First-principles data

DFT (r2SCAN) predicts that Y2MgRu2 in Immm has a magnetic transition temperature (MFA) of 190 K, a Curie-Weiss temperature θ_CW of 172 K, a total magnon bandwidth W_mag of 416 meV and a highest magnon speed of 32 km s⁻¹. r2SCAN+U+rVV10 predicts that ordered Zr0.5Ti0.5Br3 in P-1, #2 has a magnetic transition temperature (MFA) of 196 K, a Curie-Weiss temperature θ_CW of -196 K and a total magnon bandwidth W_mag of 51 meV. DFT (r2SCAN) predicts that Nb5VSn2 in P-4m2 has a magnetic transition temperature (MFA) of 357 K and a total magnon bandwidth W_mag of 170 meV. r2SCAN+rVV10 predicts that FeCH3PO3·H2O in P21 has a magnetic transition temperature (MFA) of 35 K, a Curie-Weiss temperature θ_CW of -56 K, a total magnon bandwidth W_mag of 6.1 meV and a highest magnon speed of 2.2 km s⁻¹. DFT (r2SCAN) predicts that lanthanum titanium selenide (La3TiSe6) in Cmc21, #36 has a magnetic transition temperature (MFA) of 15 K, a Curie-Weiss temperature θ_CW of 15 K, a total magnon bandwidth W_mag of 12 meV and an A_exch of 0.09 pJ/m. DFT (r2SCAN) predicts that PdSbO4 in Cmmm, #65 has a magnetic transition temperature (MFA) of 258 K, a Curie-Weiss temperature θ_CW of 156 K, a total magnon bandwidth W_mag of 317 meV and a highest magnon speed of 43 km s⁻¹. DFT (r2SCAN) predicts that BaCaCuO3 in C2/m has a magnetic transition temperature (MFA) of 460 K, a Curie-Weiss temperature θ_CW of -339 K, a total magnon bandwidth W_mag of 488 meV and a highest magnon speed of 290 km s⁻¹. DFT (r2SCAN) gives barium aluminum vanadium oxide (BaAlV2O8) in P-3m1, #164 a magnetic transition temperature (MFA) of 145 K, a Curie-Weiss temperature θ_CW of 145 K and a total magnon bandwidth W_mag of 773 meV. DFT (r2SCAN) predicts that BaGeRuO5 in C2/c has a magnetic transition temperature (MFA) of 884 K, a Curie-Weiss temperature θ_CW of -738 K, a total magnon bandwidth W_mag of 390 meV and a highest magnon speed of 220 km s⁻¹. DFT (r2SCAN) predicts that Sr2MgTaO6 in Fm-3m has a magnetic transition temperature (MFA) of 189 K, a Curie-Weiss temperature θ_CW of 189 K and a total magnon bandwidth W_mag of 957 meV. DFT (r2SCAN) gives potassium sodium cadmium fluoride (K4NaCd3F12) in Im-3m, #229 a magnetic transition temperature (MFA) of 134 K. r2SCAN+U+rVV10 gives Na4FeI6F in F-43m, #216 a magnetic transition temperature (MFA) of 22 K, a Curie-Weiss temperature θ_CW of -67 K and a total magnon bandwidth W_mag of 4.6 meV. DFT (r2SCAN) gives Co2Ga3 intermetallic in P-3m1, #164 a magnetic transition temperature (MFA) of 139 K, a Curie-Weiss temperature θ_CW of 139 K and a total magnon bandwidth W_mag of 327 meV. r2SCAN+U+rVV10 predicts that VI2Br in Amm2, #38 has a magnetic transition temperature (MFA) of 61 K, a Curie-Weiss temperature θ_CW of 10 K, a total magnon bandwidth W_mag of 25 meV and a highest magnon speed of 8.2 km s⁻¹.